* Ca2YAg2 [P4/mbm]: r2SCAN interband contribution to ε$_{2}$ at 3 eV 3.6, interband contribution to ε$_{2}$ at 5 eV 3.2
* Cu$_{3}$V [Pm$\bar{3}$m, No. 221]: WC lowest Γ-point phonon frequency excluding acoustic modes (imaginary reported as negative) 170.4 cm^-1
* Sn$_{3}$BaO$_{4}$ [P$\bar{6}$2c, No. 190]: r2SCAN+rVV10 heat of formation -1.92 eV per atom
* Rh2InSn [P4/mmm]: r2SCAN principal component of the electric field gradient at the rhodium site -2.26 ×10²¹ V/m², EFG asymmetry (Rh) 0.48, principal component of the electric field gradient at the indium site -6.40 ×10²¹ V/m², EFG asymmetry (In) 0.00, magnitude of C$_{Q}$(In) 119 MHz, highest In NQR frequency 19.9 MHz
* CuAlGeTe4 [I-4]: HSE06+D3 heat of formation -0.25 eV per atom
* Fr$_{2}$PCl$_{7}$ [Fm$\bar{3}$m, No. 225]: r2SCAN+rVV10 DOS effective mass m$_{d}$* of the conduction band 0.45 m_e, N$_{C}$ (300 K) 7.5e+18 cm⁻³, energy separation to the next conduction band 3.74 eV, hole effective mass 1.3 m_e, hole density-of-states effective mass 10 m_e, valence-band effective DOS at 300 K 8e+20 cm⁻³
* CuNi$_{3}$La$_{3}$ [Cmcm, No. 63]: r2SCAN worst-axis ρ$_{0λ}$ 24.6 ×10⁻¹⁶ Ω m²
* CaSnO3 [C2/m]: HSE06 calculated min. direct gap 4.010 eV
* Mo$_{2}$CaSrO$_{8}$ [I$\bar{4}$, No. 82]: HSE06 calculated E$_{g}$ 5.04 eV
* SrCsSbBr$_{6}$ [P312, No. 149], neutral bromine monovacancy (V$_{Br}$), periodic cell with 27 atoms: r2SCAN total spin magnetic moment of the cell 0.999 μB, highest spin magnetic moment among all atomic sites 0.354 μB
* cubic Ca$_{4}$Al$_{6}$O$_{16}$S: r2SCAN DOS effective mass m$_{d}$* of the conduction band 0.48 m_e, N$_{C}$ (300 K) 8.4e+18 cm⁻³, energy separation to the next conduction band 2.03 eV, hole effective mass 12 m_e, hole density-of-states effective mass 19 m_e, valence-band effective DOS at 300 K 2.1e+21 cm⁻³
* Al$_{2}$CrTi$_{3}$C$_{2}$ [P3m1, No. 156]: SevenNet-0 (machine-learned potential) heat of formation -0.65 eV per atom
* ZnVO$_{7}$Se$_{2}$ [P2$_{1}$/c, No. 14]: r2SCAN+U valence-band effective DOS at 300 K 4.9e+20 cm⁻³, ΔE to next VB (same spin) 0.01 eV, energy separation between the spin-up and spin-down valence-band maxima 0.10 eV
* Zn$_{2}$Pt$_{2}$Rh$_{2}$NbTi [C222, No. 21]: SevenNet-l3i5 (machine-learned potential) lowest Γ-point phonon frequency excluding acoustic modes (imaginary reported as negative) 60.37 cm^-1
* Be$_{3}$Ni$_{2}$Lu [P6/mmm, No. 191]: r2SCAN volume-normalised absorption cross-section of a small spherical particle in water over 400–700 nm 22 μm²/μm³, volume-normalised absorption cross-section of a small spherical particle in water over 700–1350 nm 4.5 μm²/μm³
* Ga$_{6}$Ag$_{8}$Mg [R$\bar{3}$, No. 148]: r2SCAN worst-axis ρ$_{0λ}$ 15.4 ×10⁻¹⁶ Ω m²